First-principles data

magnesium silver aluminum telluride (Mg₂AgAlTe₄) (No. 121) by DFT-PBEsol => θ_D^el 183.6 K
cobalt triantimonide skutterudite by DFT (r2SCAN) => bulk modulus 92 GPa [experimental value: bulk modulus = 84 GPa (skutterudite)]
Sr₃Rh₄Ga₄ intermetallic (No. 217) by DFT (r2SCAN) => optical absorption per unit volume of a small spherical particle in water between 400 and 700 nm 24 μm²/μm³, optical absorption per unit volume of a small spherical particle in water between 700 and 1350 nm 6.7 μm²/μm³
LiNbCoAl (F-43m) by DFT (r2SCAN) => median energy of optical transitions 2.327 eV
CoAuIn3 (P3m1) by hybrid DFT (HSE06) => average DOS within approximately ±0.2 eV of the Fermi level 0.265 states/eV per atom
Sn-terminated orthorhombic perovskite-structured SrSnO₃(010) with a Cu(111) overlayer by r²SCAN+rVV10 (remark: this method failed a lab check: a work of adhesion's change between two substrates) => interfacial work of separation 1.66 J m-2, adhesion energy W_ad (capped at twice the metal's surface energy) 1.66 J m-2, contact angle (CA) 96 deg
potassium magnesium cadmium chloride (K₃MgCd₂Cl₉) (No. 164) by r²SCAN+rVV10 shifted to the HSE06 gap => threshold energy for direct absorption of 1 per micrometer 4.66 eV, theoretical absorption edge offset above E_g 0.47 eV, threshold energy for direct absorption of 10 per micrometer 6.69 eV, optical absorption coefficient for vertical transitions at a wavelength of 589 nm 0.00 per μm, ideal solar cell efficiency for a 0.5 μm thick absorber with direct absorption only 0.0 %
scandium indium gallium nitride (Sc₂In₃GaN₆) (No. 12), (100) face, t_film = 9.6 Å by DFT-PBEsol => γ_surf 1.84 J m-2
magnesium platinum aluminum silicide (Mg₃PtAl₃Si₂) (No. 189) by DFT (r2SCAN) => V/N 17.1 Å3/atom
barium titanium tin oxide (Ba₂TiSnO₆) (No. 225), Sb atom occupying a Sn lattice site, under the most favorable growth conditions for the defect by r²SCAN with HSE06 band edges => E_form (E_F at midgap) -0.86 eV
Li/Ga₂AsSb(001) Schottky contact by DFT (r2SCAN) => interface energy per unit area -2.38 J m-2
YZrIn₆ intermetallic (No. 123) by DFT (r2SCAN) => yttrium 4d density of states at the Fermi energy per eV per yttrium atom 0.36, zirconium 4d density of states at the Fermi energy per eV per zirconium atom 0.64, indium 5s density of states at the Fermi energy per eV per indium atom 0.095, indium 5p density of states at the Fermi energy per eV per indium atom 0.18